Simulation summary

With GGA-PBEsol, we obtain for BiCs6SbSe6 [No. 160] a unit cell volume (hexagonal axes) of 1666 Å³, a number of atoms in the cell of 42 and a volume per atom of 39.67 Å³.
With PET-OMat-S (machine-learned potential), we obtain for AlGaP2 [No. 156] a unit cell volume (8 atoms) of 167.1 Å³.
Calculations on BIO3Pb2 [No. 150] with HSE06+D3 yield a unit cell volume of 152.6 Å³, a number of atoms in the cell of 7 and a volume per atom of 21.80 Å³.
With r²SCAN, we obtain for Hf5Sb3 [No. 140] a unit cell volume of 693.4 Å³, a number of atoms in the cell of 32 and a volume per atom of 21.67 Å³.
Calculations on dialuminum trisulfide [No. 8] with HSE yield a unit cell volume of 483.8 Å³ and a number of formula units Z of 4.
Calculations on B6Hf2Ni21 [No. 225] with r²SCAN yield a unit cell volume of 1151 Å³ and a number of atoms in the cell of 116.
Calculations on Au3La2Si3Sr [No. 187] with GGA-PBE yield a unit cell volume of 216.0 Å³ and a number of atoms in the cell of 9.
With r2SCAN+D3(BJ), we obtain for AgAl2C2Cl8CuO2 [No. 1] a unit cell volume of 378.4 Å³ and a number of formula units Z of 1.
With GGA-PBEsol, we obtain for CrMoN4Nb2 [No. 187] a unit cell volume of 77.71 Å³ and a number of atoms in the cell of 8.
With HSE06+D3, we obtain for F2H5N [No. 44] a unit cell volume of 135.8 Å³ and a number of formula units Z of 2.
With r2SCAN+D3(BJ)-ATM, we obtain for thortveitite-type YPS a unit cell volume (22 atoms) of 285.1 Å³.
Calculations on Bi3Ca2 [No. 71] with HSE yield a unit cell volume of 323.5 Å³ and a number of formula units Z of 2.
With DFT-LDA, we obtain for GaIn3O6 [No. 146] a unit cell volume (hexagonal axes, 30 atoms) of 352.0 Å³ and a volume per atom of 11.73 Å³.
Calculations on Al2F12Pb3 [No. 14] with r²SCAN yield a unit cell volume (68 atoms) of 911.2 Å³.
Calculations on B2CoFe5Sc2 [No. 127] with r²SCAN yield a unit cell volume of 232.6 Å³ and a number of formula units Z of 2.
Calculations on CdRbSe2Tl [No. 12] with r2SCAN+rVV10 yield a unit cell volume of 649.4 Å³ and a number of formula units Z of 4.
Calculations on AcB4Co4Y [No. 123] with r²SCAN yield a unit cell volume of 128.6 Å³ and a number of formula units Z of 1.
With GGA-PBEsol, we obtain for rock-salt lanthanum monobismuthide a unit cell volume of 282.2 Å³ and a number of formula units Z of 4.
Calculations on S3SeZr2 [No. 156] with PBE+D3(BJ) yield a unit cell volume (6 atoms) of 132.7 Å³ and a volume per atom of 22.11 Å³.
With r²SCAN, we obtain for wurtzite aluminum monophosphide [No. 186] a unit cell volume of 81.97 Å³, a number of formula units Z of 2 and a volume per atom of 20.49 Å³.
With PET-OMat-S (machine-learned potential), we obtain for CoMoTi [No. 46] a unit cell volume (Z = 4) of 170.1 Å³ and a volume per atom of 14.17 Å³.
Calculations on GeMn5 [No. 189] with MACE-MPA-0 (machine-learned potential) yield a unit cell volume (Z = 1) of 68.09 Å³ and a volume per atom of 11.35 Å³.
With PET-OMat-S (machine-learned potential), we obtain for O4SiSn [No. 82] a unit cell volume of 221.3 Å³ and a number of formula units Z of 2.
Calculations on BrCl3CsCu2Tl [No. 1] with HSE (remark: doubtful: it relaxed to a cell whose proportions differ from the given one's by over 8%) yield a unit cell volume (Z = 1) of 275.6 Å³.
Calculations on Ba3Bi2TeO9 [P-3c1] with r2SCAN+D4 yield a unit cell volume of 491.4 Å³ and a number of formula units Z of 2.
With r2SCAN+rVV10, we obtain for Mn4CrS5 [Cmc21] a unit cell volume (Z = 4) of 832.0 Å³.
With MS1, we obtain for Sc4MoIr3 [I4/mmm] (remark: doubtful) a unit cell volume of 272.9 Å³ and a number of atoms in the cell of 16.
With PET-OMat-S (machine-learned potential), we obtain for BrCo2N [No. 156] a unit cell volume of 56.83 Å³ and a number of formula units Z of 1.
With r2SCAN+D4, we obtain for rhombohedral Sb2Te3 [R-3m] a unit cell volume (hexagonal axes) of 496.6 Å³, a number of formula units Z of 3 and a volume per atom of 33.11 Å³.
With r2SCAN+rVV10, we obtain for BErH6 [No. 147] a unit cell volume of 131.7 Å³, a number of formula units Z of 2 and a volume per atom of 8.230 Å³.
Calculations on lithium gallium diselenide [No. 72] with r2SCAN+D3(BJ) yield a unit cell volume (16 atoms) of 351.6 Å³.
With r²SCAN, we obtain for GaIn3N4 [No. 221] a unit cell volume (8 atoms) of 95.92 Å³.